YW3B4 in #25 / r2SCAN / interband ε2 at 0.5 eV 59 / interband ε2 at 0.75 eV 39 / interband ε2 at 1 eV 26 / interband ε2 at 1.25 eV 25 / interband ε2 at 1.5 eV 27 / interband ε2 at 2 eV 29
Mg3Ir3CuGa2 in #189 / r2SCAN / interband ε2 at 0.5 eV 49 / interband ε2 at 0.75 eV 31 / interband ε2 at 1 eV 26 / interband ε2 at 1.25 eV 22 / interband ε2 at 1.5 eV 22 / interband ε2 at 2 eV 14
PdPtCuGe in F-43m / r2SCAN / interband ε2 at 0.5 eV 91 / interband ε2 at 0.75 eV 21 / interband ε2 at 1 eV 8.2 / interband ε2 at 1.25 eV 5.5 / interband ε2 at 1.5 eV 6.4 / interband ε2 at 2 eV 9.1
Ti5WC5 in C2/m / r2SCAN / interband ε2 at 0.5 eV 48 / interband ε2 at 0.75 eV 37 / interband ε2 at 1 eV 31 / interband ε2 at 1.25 eV 26 / interband ε2 at 1.5 eV 26 / interband ε2 at 2 eV 17
TiRhCuIn in F-43m / r2SCAN / interband ε2 at 0.5 eV 21 / interband ε2 at 0.75 eV 4.9 / interband ε2 at 1 eV 20 / interband ε2 at 1.25 eV 31 / interband ε2 at 1.5 eV 27 / interband ε2 at 2 eV 20
V6GeSb in #200 / r2SCAN / interband ε2 at 0.5 eV 67 / interband ε2 at 0.75 eV 48 / interband ε2 at 1 eV 42 / interband ε2 at 1.25 eV 47 / interband ε2 at 1.5 eV 37 / interband ε2 at 2 eV 31
MoNiPt in #44 / r2SCAN / interband ε2 at 0.5 eV 59 / interband ε2 at 0.75 eV 53 / interband ε2 at 1 eV 50 / interband ε2 at 1.25 eV 39 / interband ε2 at 1.5 eV 39 / interband ε2 at 2 eV 36
Ta14WRu in #65 / r2SCAN / interband ε2 at 0.5 eV 101 / interband ε2 at 0.75 eV 55 / interband ε2 at 1 eV 26 / interband ε2 at 1.25 eV 18 / interband ε2 at 1.5 eV 18 / interband ε2 at 2 eV 17
NaZrS2 in #166 / r2SCAN / interband ε2 at 0.5 eV 0.01 / interband ε2 at 0.75 eV 0.13 / interband ε2 at 1 eV 0.30 / interband ε2 at 1.25 eV 0.30 / interband ε2 at 1.5 eV 0.26 / interband ε2 at 2 eV 0.18
Ba2RhAg in #38 / r2SCAN / interband ε2 at 0.5 eV 39 / interband ε2 at 0.75 eV 35 / interband ε2 at 1 eV 30 / interband ε2 at 1.25 eV 20 / interband ε2 at 1.5 eV 19 / interband ε2 at 2 eV 15
La6As2PSe3 in #12 / r²SCAN+rVV10 / interband ε2 at 0.5 eV 7.7 / interband ε2 at 0.75 eV 2.4 / interband ε2 at 1 eV 0.95 / interband ε2 at 1.25 eV 0.47 / interband ε2 at 1.5 eV 0.34 / interband ε2 at 2 eV 0.93
Y2Ag2In in #127 / r2SCAN / interband ε2 at 0.5 eV 46 / interband ε2 at 0.75 eV 30 / interband ε2 at 1 eV 31 / interband ε2 at 1.25 eV 25 / interband ε2 at 1.5 eV 16 / interband ε2 at 2 eV 14
LaRhPdAs2 in #129 / r2SCAN / interband ε2 at 3 eV 11 / interband ε2 at 5 eV 8.2
Ba2Au3As in Fmmm / r2SCAN / interband ε2 at 0.5 eV 13 / interband ε2 at 0.75 eV 24 / interband ε2 at 1 eV 15 / interband ε2 at 1.25 eV 16 / interband ε2 at 1.5 eV 16 / interband ε2 at 2 eV 14
Mg6Cu6Zn in #191 / r2SCAN / interband ε2 at 0.5 eV 76 / interband ε2 at 0.75 eV 68 / interband ε2 at 1 eV 57 / interband ε2 at 1.25 eV 34 / interband ε2 at 1.5 eV 32 / interband ε2 at 2 eV 16
La2AgAl4Ge3 in #115 / r2SCAN / interband ε2 at 0.5 eV 113 / interband ε2 at 0.75 eV 64 / interband ε2 at 1 eV 48 / interband ε2 at 1.25 eV 34 / interband ε2 at 1.5 eV 30 / interband ε2 at 2 eV 21